* Fe$_2$MnSc$_2$ [Pmmn]: DFT (r2SCAN) net magnetic moment 0.00 μB/formula unit
* Al$_8$CoBa [Fm-3m]: DFT (PBE) net magnetic moment 0.00 μB/formula unit
* ZnMnSr$_2$O$_2$S$_2$ [Cm]: DFT (PBEsol) net magnetic moment 0.00 μB/formula unit
* In$_5$ScS$_4$ [Pm]: r2SCAN+rVV10 net magnetic moment 0.00 μB/formula unit